Computed values

## RhIn3 (Pm-3m)
PET-OMAD-S (machine-learned potential) results
heat of formation: 0.00 eV atom⁻¹

## LiPdAlSi (F-43m)
r2SCAN results
heat of formation: -0.42 eV atom⁻¹

## AgFe2OF5 (Pmma, orthorhombic)
r2SCAN+U results
heat of formation: -2.12 eV atom⁻¹

## HfTa4C5 (I4/mmm, tetragonal)
r2SCAN results
heat of formation: -0.77 eV atom⁻¹